Crystal	Symmetry	System	Theory	Remark	Result	lab value
BaTe(100) [Fm3̄m] deposited on Al₂O₃(011̄2) [R3̄c]	-	-	r2SCAN+rVV10	-	work of separation W_sep 0.921 J/m²; d_min (film–substrate) 2.76 Å; interface dipole potential step ΔV -0.524 eV	-
CmI₃	No. 148	-	r2SCAN+rVV10	-	χ (monolayer) 3.96 eV; single-layer thickness (outermost atoms, center to center) 3.57 Å; relaxation strain of the exfoliated layer 0.5 %; layer-to-layer distance in the crystal 6.97 Å; closest atomic contact between neighboring layers 4.24 Å	-
NaPbVO₅	No. 15	-	DFT (r2SCAN)	-	number of 2p electrons per oxygen atom in filled states 4.9; barycentre of the filled part of the O 2p band referenced to the valence band edge E_v -1.79 eV	-
PdPt3Cu2	Fddd	-	DFT (r2SCAN)	-	plasma frequency 2.86 eV; rms band velocity at the Fermi level 2.12 ×10⁵ m/s; ρ·λ 14.9 ×10⁻¹⁶ Ω m²; minimum plasma energy ħω_p 2.49 eV; maximum plasma energy ħω_p 3.14 eV; figure of merit ρλ along the optimal transport axis 12.3 ×10⁻¹⁶ Ω m²	-
Ti₆CrIr₅	No. 65	-	DFT (r2SCAN)	-	worst-axis ρ_0λ 20.6 ×10⁻¹⁶ Ω m²	-
Rb₂MnSc₂Se₆	No. 12	-	r2SCAN+rVV10	-	net magnetization 0.27 μB/atom	-
Cu4Zr7S16	R3m	Mg on Cu's site, site 3a at 0 0 0.29	r2SCAN with HSE06 band edges	Its formation energy is below zero at every Fermi level, so either the crystal takes up this defect in bulk, or a competing phase that would limit it isn't listed	trap level E_t − E_v (+/0) 1.08 eV; trap depth E_c − E_t (+/0) 0.01 eV	-
Hf₂TiTe₆	No. 12	2D sheet, 1L nanosheet	r2SCAN+D3(BJ)	-	cleaving energy 0.33 J/m²	-
Fe3PtPdNi7	Pmmm	+1.8% shear strain between [010] and [001]	DFT (PBEsol)	-	net magnetization 1.13 μB/atom	-
SrMg2Ga6	Immm	-	DFT (r2SCAN)	-	ε′(633 nm) 6.4; imaginary part of the relative permittivity at 633 nm 40	-
Ta3NbV4Al4	Pmm2	-	optB86b-vdW	doubtful: it includes the strain energy of another functional's geometry	formation enthalpy -0.19 eV atom⁻¹	-
Na₃Cr₃MoO₈	No. 12	-	r2SCAN+U	-	n-type DOS effective mass 4.7 m_e; conduction band effective density of states N_c at 300 K 2.5e+20 cm^-3; energy separation to the next conduction band of the same spin 0.87 eV; effective mass of a hole (m*_h) 20 m_e; density-of-states mass m_d* for holes 17 m_e; effective valence band density of states (300 K) 1.8e+21 cm^-3	-
In5SnAs3Te	P1	-	Boltzmann equation in r2SCAN+rVV10	without scattering by electrons	max/min LTC anisotropy at 300 K (DFT-r2SCAN + BTE) 1.04; lattice thermal conductivity along the least conductive direction at 300 K (BTE, r2SCAN) 6.33 W/m-K; average lattice thermal conductivity at 300 K from the Boltzmann transport equation with r2SCAN 6.45 W/m-K	-
ordered Mg₀.₅Cd₀.₂₅Zn₀.₂₅Te₀.₅Se₀.₅	No. 25	-	DFT (PBEsol)	doubtful	total (electronic + ionic) dielectric constant 9.5	-
Ba₃Ga₂Se₆	No. 15	-	r2SCAN+rVV10	-	electric field gradient (EFG) V_zz at gallium nuclei 4.62 ×10²¹ V/m²; Ga quadrupolar asymmetry parameter η_Q 0.95; magnitude of e²qQ/h at the Ga site 19.1 MHz; highest Ga NQR frequency 10.9 MHz	-
Cu₃SbTe₄	No. 215	-	DFT (PBEsol)	-	formation enthalpy -0.01 eV atom⁻¹	-
SrAcAlO₄	No. 107	-	DFT (PBEsol)	-	formation enthalpy -3.21 eV atom⁻¹	-
Y₂Ge₃	No. 71	-	hybrid DFT (HSE06)	-	electronic density of states near the Fermi level (within about 0.2 eV) 0.290 states/eV per atom	-
MgIn2Se4	R-3m	-	r2SCAN+rVV10	-	square root of the per-axis mean-square displacement (MSD) of Mg at 298 K 0.134 Å; square root of the per-axis mean-square displacement (MSD) of In at 298 K 0.118 Å; square root of the per-axis mean-square displacement (MSD) of Se at 298 K 0.116 Å	-
BiAlO₃	No. 160	-	DFT (r2SCAN)	-	total (electronic + ionic) dielectric constant 36.2	BiAlO3 (rhombohedral, R3c): static permittivity 94.2 (ceramic, 298 K)
non-crystalline W₆₂Ta₂₇Ni₁₁	-	-	DFT (r2SCAN)	a learned potential made the glass; some cells are partly ordered	volumetric mass density 17.2 g cm⁻³	-
Sr2LaCu2GaO7	Ima2	-	DFT (r2SCAN)	-	number of 4s electrons per gallium atom in filled states 0.5; barycentre of the filled part of the Ga 4s band referenced to the valence band edge E_v -5.90 eV; number of 4p electrons per gallium atom in filled states 0.8; barycentre of the filled part of the Ga 4p band referenced to the valence band edge E_v -3.54 eV; number of 2p electrons per oxygen atom in filled states 5.1; barycentre of the filled part of the O 2p band referenced to the valence band edge E_v -2.75 eV	-
BaAg2Al	R-3m	-	DFT (PBEsol)	-	electronic density of states near the Fermi level (within about 0.2 eV) 0.561 states/eV per atom; ⟨v_F⟩ 5.694 10⁵ m/s; Voigt–Reuss–Hill shear modulus 19.91 GPa; E_VRH 52.23 GPa; single-crystal elastic constant C11 97.43 GPa; single-crystal elastic constant C12 38.12 GPa	-
Hf6PtAl2	P-62m	(10-10) surface, ending in half a plane of Hf over Hf2Pt	DFT (r2SCAN)	-	electron work function 3.85 eV	-
PdZrF6	R-3	-	PBEsol+DMFT	-	largest persistent d-electron local moment in the paramagnet 1.850 μ_B; largest unscreened (instantaneous) d-shell local moment 1.889 μ_B	-
Ba₂SbS₃	No. 71	-	r2SCAN+rVV10	-	plasma frequency 2.78 eV; rms band velocity at the Fermi level 6.77 ×10⁵ m/s; ρ·λ 45.1 ×10⁻¹⁶ Ω m²; minimum plasma energy ħω_p 0.23 eV; maximum plasma energy ħω_p 3.43 eV; figure of merit ρλ along the optimal transport axis 28.2 ×10⁻¹⁶ Ω m²	-
CdAl₄As₄Se	No. 160	at a temperature of 300 K	DFT (r2SCAN)	-	κ_lat (a axis) 21 W/m-K; phonon thermal conductivity along b 21 W/m-K; κ_lat (c axis) 5.5 W/m-K	-
Mn2FeF6	P42/mnm	-	r2SCAN+U	-	average self-force constant of Mn 163 N/m; average self-force constant of Fe 184 N/m; average self-force constant of F 95 N/m	-
ZnGa₂O₄(111) [Fd3̄m] contacted by YB₆(111) [Pm3̄m]	-	-	r2SCAN+rVV10 with HSE06 band edges	this method failed a lab check: a barrier's change between two metals on one substrate	n-type SBH -0.53 eV; p-type SBH 4.95 eV	-
PtSe₂(0001) [P3̄m1] deposited on Nb₃S₄(101̄0) [P6₃/m]	-	-	r2SCAN+rVV10	-	work of separation W_sep 1.05 J/m²; d_min (film–substrate) 2.58 Å; contact potential across the interface 1.40 eV	-
KLiIn2I8	P-3	-	r2SCAN+rVV10	-	E_hull 23 meV/atom; E_coh 2.53 eV atom⁻¹; crystal density 4.39 g cm⁻³; formation energy E_f calculated with spin–orbit coupling (SOC) -0.898 eV atom⁻¹	-
(1 0 1)-oriented YMnAlO₅ surface	No. 55	terminated by half a plane of O, with half a plane of Al, half a plane of Al, YO₄, half a plane of O and 2 Mn beneath	r2SCAN+U	-	occupied surface-state energy relative to the VBM 0.80 eV; surface LUMO depth below the bulk conduction band minimum 0.75 eV; tensile surface stress τ averaged over in-plane directions 1.2 N/m	-